DFT results

r2SCAN+rVV10 with HSE06 band edges predicts that BiClTe on MgAl2Se4 (remark: this method failed a lab check: barrier for holes) has a hole barrier from the lower sheet into the upper of 0.569 eV.
r2SCAN+rVV10 with HSE06 band edges gives a vertical MoTeS/HfS2 heterostructure of monolayers (remark: this method failed a lab check: barrier for holes) a hole barrier from the lower sheet into the upper of -0.629 eV.
r2SCAN+rVV10 with HSE06 band edges gives MoTeS on Mo0.5W0.5Te2 (remark: this method failed a lab check: barrier for holes) a hole barrier from the lower sheet into the upper of 1.16 eV.
r2SCAN+rVV10 with HSE06 band edges predicts that a vertical GaGeTe/ZrNCl heterostructure of monolayers (remark: this method failed a lab check: barrier for holes) has a hole barrier from the lower sheet into the upper of -2.126 eV.
r2SCAN+rVV10 with HSE06 band edges predicts that HfSe2 on HfS2 (remark: this method failed a lab check: barrier for holes) has a hole barrier from the lower sheet into the upper of -0.997 eV.
r2SCAN+rVV10 with HSE06 band edges gives AlOCl on PtO2 (remark: this method failed a lab check: barrier for holes) a hole barrier from the lower sheet into the upper of 0.617 eV.
r2SCAN+rVV10 with HSE06 band edges predicts that a vertical CH/PtTeSe heterostructure of monolayers (remark: this method failed a lab check: barrier for holes) has a hole barrier from the lower sheet into the upper of -0.189 eV.
r2SCAN+rVV10 with HSE06 band edges predicts that a vertical Sb2Te3/Bi2Te3 heterostructure of monolayers (remark: this method failed a lab check: barrier for holes) has a hole barrier from the lower sheet into the upper of -0.436 eV.
r2SCAN+rVV10 with HSE06 band edges predicts that a vertical PtSSe/PtTe2 heterostructure of monolayers (remark: this method failed a lab check: barrier for holes) has a hole barrier from the lower sheet into the upper of 1.400 eV.
r2SCAN+rVV10 with HSE06 band edges gives a vertical Cu2WS4/PbFI heterostructure of monolayers (remark: this method failed a lab check: barrier for holes) a hole barrier from the lower sheet into the upper of -0.577 eV.
r2SCAN+rVV10 with HSE06 band edges predicts that a vertical PtSSe/MoxW1−xS2 (x = 0.25) heterostructure of monolayers (remark: this method failed a lab check: barrier for holes) has a hole barrier from the lower sheet into the upper of 0.0805 eV.
r2SCAN+rVV10 with HSE06 band edges predicts that a vertical SrFI/MoSi2N4 heterostructure of monolayers (remark: this method failed a lab check: barrier for holes) has a hole barrier from the lower sheet into the upper of 1.23 eV.
r2SCAN+rVV10 with HSE06 band edges predicts that a vertical MoSi2N4/PbI2 heterostructure of monolayers (remark: this method failed a lab check: barrier for holes) has a hole barrier from the lower sheet into the upper of -0.820 eV.
r2SCAN+rVV10 with HSE06 band edges gives a vertical GeI2/PtSe2 heterostructure of monolayers (remark: this method failed a lab check: barrier for holes) a hole barrier from the lower sheet into the upper of 0.440 eV.
r2SCAN+rVV10 with HSE06 band edges predicts that MoS2 on Cu2WS4 (remark: this method failed a lab check: barrier for holes) has a hole barrier from the lower sheet into the upper of -0.122 eV.
r2SCAN+rVV10 with HSE06 band edges predicts that a vertical GaSe/PdSe2 heterostructure of monolayers (remark: this method failed a lab check: barrier for holes) has a hole barrier from the lower sheet into the upper of 0.431 eV.
r2SCAN+rVV10 with HSE06 band edges gives a vertical SnSe2/HfS2 heterostructure of monolayers (remark: this method failed a lab check: barrier for holes) a hole barrier from the lower sheet into the upper of -0.358 eV.
r2SCAN+rVV10 with HSE06 band edges gives a vertical MgCl2/antimonene heterostructure of monolayers (remark: this method failed a lab check: barrier for holes) a hole barrier from the lower sheet into the upper of 4.33 eV.
r2SCAN+rVV10 with HSE06 band edges predicts that a vertical CdI2/PtSe2 heterostructure of monolayers (remark: this method failed a lab check: barrier for holes) has a hole barrier from the lower sheet into the upper of 0.860 eV.
r2SCAN+rVV10 with HSE06 band edges predicts that a vertical PtSSe/PdS2 heterostructure of monolayers (remark: this method failed a lab check: barrier for holes) has a hole barrier from the lower sheet into the upper of -0.224 eV.
r2SCAN+rVV10 with HSE06 band edges predicts that a vertical PtS2/MoxW1−xSe2 (x = 0.25) heterostructure of monolayers (remark: this method failed a lab check: barrier for holes) has a hole barrier from the lower sheet into the upper of 1.477 eV.
r2SCAN+rVV10 with HSE06 band edges predicts that a vertical GaS/HfNBr heterostructure of monolayers (remark: this method failed a lab check: barrier for holes) has a hole barrier from the lower sheet into the upper of -0.176 eV.